DFT results

Cd1 Li1 (space group Pm$\bar{3}$m, #221) by DFT (r2SCAN) → conventional cell volume 35.60 Å³, number of atoms in the cell 2
C1 Ga2 Nb6 (space group P4/mmm, #123) by DFT (r2SCAN) → unit cell volume (9 atoms) 145.6 Å³
Au2AsPO8 (space group P-4) by DFT (PBEsol) → cell volume 157.6 Å³, number of formula units Z 1, volume per atom 13.13 Å³
CsRbCaClI3 (space group Imm2) by DFT (PBEsol) → conventional cell volume 606.0 Å³, number of formula units Z 2
Cu1 Sb1 Se1 (space group Pnma, #62) by r2SCAN+rVV10 → volume of the unit cell (12 atoms) 292.7 Å³
Y2RuZn16 (space group R3m) by DFT (r2SCAN) → unit-cell volume (hexagonal axes) 879.5 Å³, number of atoms in the cell 57
Ag1 Ba2 N1 Rh1 (space group P4/mmm, #123) by DFT (PBEsol) → conventional cell volume (Z = 1) 121.5 Å³
rock-salt barium telluride (space group Fm$\bar{3}$m, #225) by optB86b-vdW → volume of the conventional unit cell (8 atoms) 341.3 Å³
Si6 Sr1 (space group Cmcm, #63) by DFT (r2SCAN) → unit-cell volume 539.0 Å³, number of atoms in the cell 28
B2NP (space group Cmm2) by PBE+D3(BJ) → unit cell volume (Z = 2) 100.6 Å³
BaCuCrAs2 (space group I-4m2) by PET-OMat-S (machine-learned potential) → conventional cell volume (Z = 2) 220.9 Å³
ordered Cd$_{0.5}$Zn$_{0.5}$Te (space group R$\bar{3}$m, #166) by DFT (PBEsol) → volume of the unit cell (hexagonal axes) 297.9 Å³, number of atoms in the cell 12, volume per atom 24.82 Å³